First-principles data

[rVV10] C7H8Se (P21), at 2 GPa: calculated band gap = 2.76 eV
[HSE06 hybrid DFT] PbTeO4 (P21/c): calculated band gap = 3.20 eV